Nd3Te4 (I-43d) by rVV10 → cell volume V 898.0 Å³, number of atoms in the cell 28
CaF7Sb (No. 84) by DFT (r2SCAN) → cell volume V 386.1 Å³, number of formula units Z 2
Cd4SSe3 (Pmn21) by DFT (PBEsol) → cell volume V 435.7 Å³, number of atoms in the cell 16
cubic perovskite lead metastannate (No. 221) by DFT-LDA (remark: doubtful) → cell volume V (5 atoms) 65.83 Å³
A15 Nb3Rh by r2SCAN+SOC → cell volume V 136.4 Å³, number of atoms in the cell 8, volume per atom 17.05 Å³
O5RbSr2Ta (No. 71) by PET-OMat-S (machine-learned potential) → cell volume V (Z = 2) 297.4 Å³
AlF6Fe (No. 163) by r2SCAN+U → cell volume V (Z = 2) 176.0 Å³, volume per atom 11.00 Å³
AlBN2 (No. 122) by DFT (r2SCAN) → cell volume V (Z = 4) 127.4 Å³, volume per atom 7.960 Å³
CdCs2Se4Sn (No. 121) by r2SCAN+rVV10 → cell volume V (16 atoms) 524.5 Å³
Sc3Mg3Pd2 (P-62m) by DFT (r2SCAN) → cell volume V (8 atoms) 164.6 Å³
CdEuGeSe4 (No. 40) by HSEsol → cell volume V (28 atoms) 750.4 Å³, volume per atom 26.80 Å³
rocksalt lanthanum monophosphide (No. 225) by r2SCANh → cell volume V 224.2 Å³, number of formula units Z 4
CaSr2Te3 (No. 164) by DFT (PBEsol) → cell volume V 206.2 Å³, number of atoms in the cell 6
KMnN2 (No. 64) by DFT (r2SCAN) → cell volume V (32 atoms) 502.4 Å³
B2NP (No. 156) by PET-MAD-S 1.6 (machine-learned potential) → cell volume V (Z = 1) 35.27 Å³
MgSc3Zn (No. 63) by DFT (r2SCAN) → cell volume V (Z = 4) 431.2 Å³
BaBiO6PbSb (No. 4) by DFT (r2SCAN) → cell volume V (20 atoms) 317.2 Å³
BHg2Pd6 (No. 225) by DFT (r2SCAN) → cell volume V (36 atoms) 549.4 Å³, volume per atom 15.26 Å³
BiTeF (R-3m) by rev-vdW-DF2 → cell volume V (hexagonal axes) 478.4 Å³, number of formula units Z 6
Ge7Si (No. 215) by PET-OMAD-S (machine-learned potential) → cell volume V 179.0 Å³, number of formula units Z 1
Pd2ScZn3 (No. 99) by DFT (r2SCAN) → cell volume V (6 atoms) 92.17 Å³
BeCl5Tl3 (No. 140) by r2SCAN+rVV10 → cell volume V (Z = 4) 941.4 Å³
FeIr2Sn7 (No. 42) by DFT (PBE) → cell volume V 1676 Å³, number of formula units Z 8
ScIn2Al (P4/mmm) by DFT (r2SCAN) → cell volume V (4 atoms) 82.64 Å³, volume per atom 20.66 Å³